Task: estimate the PBE+D3 result for HfRh (space group Pm-3m).
Answer: cell volume (2 atoms) 34.08 Å³

Task: estimate the r2SCAN meta-GGA result for Bi$_8$CoIn$_3$Nb$_4$O$_{28}$ (space group #3).
Answer: conventional cell volume (Z = 1) 619.1 Å³

Task: estimate the r2SCAN meta-GGA result for HfTi$_2$NbN$_4$ (space group #10).
Answer: volume of the unit cell 82.80 Å³ and number of atoms in the cell 8

Task: estimate the DFT (PBEsol) result for VInGa$_3$ (space group #166).
Answer: volume of the unit cell (hexagonal axes) 301.6 Å³ and number of atoms in the cell 15

Task: estimate the r2SCAN+rVV10 result for NaLaCu2P2 (space group P-3m1).
Answer: cell volume V 111.8 Å³ and number of formula units Z 1

Task: estimate the PET-OMat-S (machine-learned potential) result for Ag$_2$CoSnS$_4$ (space group #121) (remark: not the ground state).
Answer: cell volume (16 atoms) 365.0 Å³

Q: What does r2SCAN+U give for K$_3$ZnMn$_2$F$_9$ (space group #164)?
A: The unit-cell volume (Z = 1) is 213.5 Å³ and the volume per atom is 14.23 Å³.

Task: estimate the r2SCAN meta-GGA result for Au7Ga2 (space group P-62m).
Answer: volume of the unit cell 463.3 Å³ and number of atoms in the cell 27

Task: estimate the r2SCAN+rVV10 result for GeCr2SiTe6 (space group R3).
Answer: cell volume V (hexagonal axes, 30 atoms) 844.3 Å³

Task: estimate the r2SCAN meta-GGA result for BaPtP (space group P-6m2).
Answer: unit cell volume 72.73 Å³ and number of atoms in the cell 3

Q: What does PET-OMat-S (machine-learned potential) give for Nb$_4$Pt$_3$P$_8$ (space group #115)?
A: The cell volume V (15 atoms) is 234.9 Å³.

Q: What does DFT-LDA give for rhombohedral BaTiO3 (space group R3m)?
A: The cell volume V (hexagonal axes, Z = 3) is 185.5 Å³.

Task: estimate the SG4 result for La$_2$AgGa$_3$ (space group #8).
Answer: unit cell volume 267.2 Å³ and number of formula units Z 2

Task: estimate the DFT (PBEsol) result for HfW$_3$O$_8$ (space group #21).
Answer: volume of the conventional unit cell 270.0 Å³ and number of atoms in the cell 24

Task: estimate the DFT (PBEsol) result for WOS (space group #65).
Answer: cell volume V 169.3 Å³ and number of formula units Z 4

Task: estimate the r2SCAN meta-GGA result for Fe$_2$SbTe$_3$ (space group #6).
Answer: unit cell volume (Z = 1) 128.1 Å³

Q: What does r2SCAN meta-GGA give for AgSbTe2 (space group R-3m)?
A: The volume of the unit cell (hexagonal axes) is 339.8 Å³, the number of formula units Z is 3 and the volume per atom is 28.32 Å³.

Q: What does PET-OMat-S (machine-learned potential) give for Rb2LiCrI6 (space group P-3m1)?
A: The cell volume V is 409.3 Å³ and the number of atoms in the cell is 10.

Task: estimate the r2SCAN meta-GGA result for Mg$_4$Cu$_3$ (space group #191).
Answer: conventional cell volume (7 atoms) 114.8 Å³ and volume per atom 16.40 Å³

Q: What does DFT (PBEsol) give for Sc$_2$ZrN$_2$ (space group #71)?
A: The cell volume V is 138.5 Å³ and the number of atoms in the cell is 10.

Task: estimate the r2SCAN meta-GGA result for HfTi$_2$N$_3$ (space group #164).
Answer: volume of the unit cell (6 atoms) 61.44 Å³

Q: What does DFT (PBE) give for Dy$_9$Mn$_7$Au$_{14}$ (space group #107)?
A: The volume of the unit cell is 1274 Å³, the number of atoms in the cell is 60 and the volume per atom is 21.23 Å³.

Q: What does BEEF-vdW give for ZrTiPbO$_2$ (space group #63) (remark: doubtful)?
A: The volume of the conventional unit cell (Z = 4) is 327.8 Å³.

Q: What does r2SCAN+rVV10 give for CoRuPd4Al6 (space group I4/mmm)?
A: The unit cell volume (Z = 2) is 323.4 Å³ and the volume per atom is 13.47 Å³.